DFT results

Calculations on Cu2PdPt (space group #225) with r²SCAN+SOC yield an E_form of -0.1 eV per atom.
With rev-vdW-DF2, we obtain for Mo4Al2Nb3 (space group #164) a density of states within about 0.2 eV of the Fermi energy of 0.654 states/eV per atom.
With AM05, we obtain for Cs2SiAsP (space group Ima2) an electron effective mass m* of 0.54 m_0.
Calculations on HgAg2SeBr2 (space group #36) with r²SCAN+SOC yield a valence-band spin-splitting energy of 52 meV and a conduction-band spin splitting Δc of 0.00 meV.
Calculations on holes in the valence band of wadsleyite (magnesium orthosilicate) with r²SCAN+SOC yield a thermopower S with 1e+18 carriers/cm³ at room temperature of 710 μV K⁻¹, a thermopower S with 1e+19 carriers/cm³ at room temperature of 511 μV K⁻¹, a thermopower S with 1e+20 carriers/cm³ at room temperature of 311 μV K⁻¹ and a thermopower S with 1e+21 carriers/cm³ at room temperature of 95 μV K⁻¹.
Calculations on TiLiSCl3 (space group #10) with rev-vdW-DF2 yield a magnetic moment of 0.0 μ_B/atom.
Calculations on RhCoCaSi2 (space group #119) with r2SCAN yield a Ca-site Vzz of -1.80 ×10²¹ V/m², a (Vxx − Vyy)/Vzz at the Ca site of 0.00, a magnitude of the Ca quadrupole coupling constant of 1.77 MHz, a highest-frequency Ca NQR line of 0.380 MHz, a Co-site Vzz of -2.88 ×10²¹ V/m² and a (Vxx − Vyy)/Vzz at the Co site of 0.00.
With r²SCAN+SOC, we obtain for IrSbAs (space group #14) (remark: The undoped crystal's own electrons and holes change the coefficient by 10 μV/K or more up to 10¹⁸ per cm³ at 900 K, and the second set's often at heavier doping and lower temperature too. Those values hang on the gap, and on giving electrons and holes the same relaxation time. r2SCAN usually makes a gap too narrow. HSE06 gives these bands a gap of 1.22 eV) an undoped Seebeck coefficient at 600 K of 253 μV K⁻¹ and an undoped Seebeck coefficient at 900 K of 184 μV K⁻¹.
Calculations on SnBa2S4 (space group #40) with r²SCAN+rVV10 shifted to the HSE06 gap yield an absorption threshold for vertical transitions at α = 1 μm⁻¹ of 3.61 eV, a computed absorption onset energy minus bandgap of 0.05 eV, an absorption threshold for vertical transitions at α = 10 μm⁻¹ of 3.85 eV, an absorption coefficient at 589 nm from direct transitions of 0.00 per μm and a η_max of an ideal 0.5 μm thick solar cell (direct transitions only) of 0.9 %.
Calculations on MnMg3O4 (space group #65) (temperature: 300) with Boltzmann equation in r²SCAN+U (remark: without scattering by spins) yield a κl,avg (300 K, phonon BTE, r2SCAN+U) of 19.38 W/(m K), a lattice thermal conductivity κl along the lowest-conductivity direction, calculated with r²SCAN+U at room temperature of 17 W/(m K) and a κL,max/κL,min at room temperature from the r²SCAN+U phonon BTE of 1.30.
Calculations on V4OF11 (space group #1) with r²SCAN+U yield a K0 of 31 GPa.
With r²SCAN shifted to the HSE06 gap, we obtain for Ta3Zn2Bi3O14 (space group #166) a n∞ of 2.35, a high-frequency dielectric constant ε∞ of 5.54, a real part of the complex refractive index at 589 nm of 2.45, a double refraction at long wavelengths of 0.081, a birefringence (λ = 589 nm) of 0.099 and an Abbe no. of 19.
With r²SCAN with HSE06 band edges, we obtain for a F monovacancy in TaSrF7 (space group #11) (lattice site 2e (0.65, 0.25, 0.05), growth environment where the defect forms most readily) (remark: further charges may be stable) a ΔHf (EF = E_VBM + Eg/2) of -1.26 eV.
With r2SCAN, we obtain for PdY4Se2S (space group #10) a volume-normalised absorption cross-section of a small spherical particle in water over 400–700 nm of 24 μm²/μm³ and a volume-normalised absorption cross-section of a small spherical particle in water over 700–1350 nm of 13 μm²/μm³.
Calculations on interstitial Al diffusion in orthorhombic disilicon dinitride oxide (1+ charge state) with RPA+ on HSE06's orbitals (remark: this method missed its lab check) yield a migration barrier along [0 0 1] of 0.63 eV.
With r²SCAN+rVV10+SOC, we obtain for CaGa3Al (space group I4mm) a density of states within about 0.2 eV of the Fermi energy of 0.173 states/eV per atom.